Computed values

rubidium lithium europium bromide (Rb₂LiEuBr₆) in #225; r2SCAN+rVV10; principal component of the electric field gradient at the rubidium site -0.198 ×10²¹ V/m²; quadrupole asymmetry parameter for rubidium 0.00; magnitude of the Rb quadrupole coupling constant 0.638 MHz; highest nuclear quadrupole resonance frequency of rubidium 0.319 MHz; principal component of the electric field gradient at the lithium site 0.00 ×10²¹ V/m²; principal component of the electric field gradient at the bromine site 9.05 ×10²¹ V/m²
Y-Ta-Al compound YTaAl in #129, (100) surface, 8.1 Å thick film; HSE06; E_vac − EF 3.48 eV
Sr-Rh-Zn compound SrRhZn₁₁ in #12; r2SCAN; perceptual lightness L* 84; redness (a*) 1; CIELAB yellow-blue coordinate b* 1; CIELAB chroma 2
α-TeO2 in P41212, interstitial Cu, in the growth that favours it most; r2SCAN with HSE06 band edges; energy of formation for net charge +3 with the electron chemical potential at the VBM -2.40 eV; energy of formation for net charge +2 with the electron chemical potential at the VBM -2.17 eV; energy of formation for net charge +1 with the electron chemical potential at the VBM -0.69 eV; energy of formation for net charge 0 with the electron chemical potential at the VBM 2.70 eV; energy of formation for net charge -1 with the electron chemical potential at the VBM 5.03 eV
titanium vanadium chloride (Ti₂VCl₆) in #12; HSE06; largest unsigned sphere-projected magnetic moment among vanadium sites 2.49 μ_B; largest unsigned sphere-projected magnetic moment among titanium sites 1.53 μ_B
Y2Te4O11 in C2/c; r2SCAN; averaged Y self-IFC 205 N/m; averaged Te self-IFC 466 N/m; averaged O self-IFC 203 N/m
Ba-Pt-Ag compound Ba₁₂PtAg₆ in #148; r2SCAN; principal component of the electric field gradient at the silver site -5.04 ×10²¹ V/m²; quadrupole asymmetry parameter for silver 0.88
rubidium copper chromium sulfide (Rb₂Cu₂CrS₄) in #132; r2SCAN; ab-plane effective electron mass 1.6 m_e; electron effective mass me* along the c direction 0.45 m_e
indium aluminum gallium selenide (In₂AlGa₃Se₆) in #2, P1̄-ordered, unlike-pair fraction 20%; rev-vdW-DF2; mean atomic volume 26.5 Å^3/atom
manganese carbide (Mn₃C) in #182; r2SCAN; electronic DOS at the Fermi energy 0.73 per eV per atom
rubidium zinc indium chloride (RbZn₂InCl₆) in #15; r2SCAN+rVV10; occupation n_4p per Rb atom 6.0; occupied Rb 4p band centre relative to the VBM -9.57 eV; occupation n_3d per Zn atom 10; occupied Zn 3d band centre relative to the VBM -5.96 eV; occupation n_5s per In atom 1.9; occupied In 5s band centre relative to the VBM -1.77 eV
lanthanum americium nitride (LaAmN₂) in #166; r2SCAN; density of states at the Fermi energy including spin-orbit interaction 0.76 per eV per atom